derived from HSE06, and from the study of self-trapping (r2SCAN+rVV10, with the carrier's self-interaction removed), with any spin-orbit correction predicts that BaIBr [Pnma] has a calculated band gap (including any spin-orbit correction) minus the self-trapped hole level depth of 2.72 eV.